Calculated properties

Task: estimate the PET-MAD-S 1.6 (machine-learned potential) result for ZnGeAs2 in R3m, rhombohedral.
Answer: conventional cell volume (hexagonal axes, 12 atoms) 273.8 Å³

Task: estimate the DFT (PBEsol) result for PNSe in I212121.
Answer: conventional cell volume (Z = 4) 231.5 Å³ and volume per atom 19.29 Å³

Q: What does r2SCAN+rVV10 give for HgZn3Te4 in Pmc21?
A: The conventional cell volume (16 atoms) is 474.4 Å³ and the volume per atom is 29.65 Å³.

Q: What does r2SCAN+D3 give for monoclinic CsH2PO4 in P2_1/m, monoclinic?
A: The conventional cell volume (Z = 2) is 226.2 Å³ and the volume per atom is 14.14 Å³.

Task: estimate the PBE+U result for Sr2CoB6O12 in R-3, rhombohedral.
Answer: conventional cell volume (hexagonal axes) 701.8 Å³ and number of atoms in the cell 63

Task: estimate the DFT (PBEsol) result for 21R-SiC in R3m, rhombohedral.
Answer: conventional cell volume (hexagonal axes) 433.9 Å³ and number of atoms in the cell 42

Task: estimate the r2SCAN+U result for Fe9Ga7O24 in P1, triclinic.
Answer: conventional cell volume (Z = 1) 420.0 Å³

Q: What does DFT (r2SCAN) give for Ni2AlSi3 in C2221?
A: The conventional cell volume is 310.0 Å³ and the number of atoms in the cell is 24.

Task: estimate the PET-OMat-S (machine-learned potential) result for PdRu3 in Pm-3m, cubic.
Answer: conventional cell volume 56.30 Å³ and number of atoms in the cell 4

Task: estimate the DFT (PBEsol) result for Mo in Im-3m.
Answer: conventional cell volume (2 atoms) 30.69 Å³

Task: estimate the DFT (r2SCAN) result for Y3Pd4 in R-3, rhombohedral.
Answer: conventional cell volume (hexagonal axes) 866.3 Å³ and number of formula units Z 6

Task: estimate the SevenNet-0 (machine-learned potential) result for Hf3ZrFe4 in P4/mmm, tetragonal.
Answer: conventional cell volume (8 atoms) 126.2 Å³ and volume per atom 15.77 Å³

Task: estimate the PET-OMAD-S (machine-learned potential) result for Cd3BiSb in Cmme, orthorhombic.
Answer: conventional cell volume (20 atoms) 623.5 Å³ and volume per atom 31.18 Å³

Q: What does r2SCAN+U+rVV10 give for Co2HfSnO6 in Pc, monoclinic?
A: The conventional cell volume (Z = 2) is 219.6 Å³ and the volume per atom is 10.98 Å³.

Task: estimate the DFT (PBEsol) result for Al3Ga2N3As2 in Cm, monoclinic.
Answer: conventional cell volume (Z = 2) 291.3 Å³

Q: What does DFT (r2SCAN) give for CaPd3Se4 in Pm-3n, cubic?
A: The conventional cell volume is 342.1 Å³ and the number of formula units Z is 2.